DFT results

Within PBEsol, CsKMnF2Cl4 (space group I-4m2) (remark: doubtful: the cell and its end members may not have kept one structure) is found to have a ΔH_mix relative to Cs₂MnF₂Cl₄ (I4/mmm) and K₂MnF₂Cl₄ (I4/mmm) of 10.25 meV/atom.